{"formula": "K2NaUBr6", "sg": "#14", "xc": "r2SCAN+U", "onset of opposite-spin states below the top of the valence band [eV]": 2.54, "energy of the other spin channel's band edge above the conduction band minimum [eV]": 0.22}
{"formula": "Li2Tl2USe4", "sg": "C2/m", "xc": "r2SCAN+rVV10", "onset of opposite-spin states below the top of the valence band [eV]": 0.84, "energy of the other spin channel's band edge above the conduction band minimum [eV]": 0.83}
{"formula": "mercury chromium sulfide", "sg": "#227", "xc": "r²SCAN", "onset of opposite-spin states below the top of the valence band [eV]": 0.08, "energy of the other spin channel's band edge above the conduction band minimum [eV]": 0.95}
{"formula": "CH3CeO7S", "sg": "#76", "xc": "r2SCAN+U", "onset of opposite-spin states below the top of the valence band [eV]": 2.12, "energy of the other spin channel's band edge above the conduction band minimum [eV]": 0.74}
{"formula": "Cs3UCl6", "sg": "#14", "xc": "r2SCAN+U", "onset of opposite-spin states below the top of the valence band [eV]": 3.36, "energy of the other spin channel's band edge above the conduction band minimum [eV]": 0.06}
{"formula": "C20H28MnNa2O26", "sg": "C2/m", "xc": "r2SCAN+U+rVV10", "onset of opposite-spin states below the top of the valence band [eV]": 1.39, "energy of the other spin channel's band edge above the conduction band minimum [eV]": 0.01}
{"formula": "Cs2Np2VSe6", "sg": "C2/m", "xc": "r2SCAN+rVV10", "onset of opposite-spin states below the top of the valence band [eV]": 1.10, "energy of the other spin channel's band edge above the conduction band minimum [eV]": 1.02}
{"formula": "LiCo2TeO6", "sg": "#1", "xc": "r2SCAN+U", "onset of opposite-spin states below the top of the valence band [eV]": 0.09, "energy of the other spin channel's band edge above the conduction band minimum [eV]": 1.43}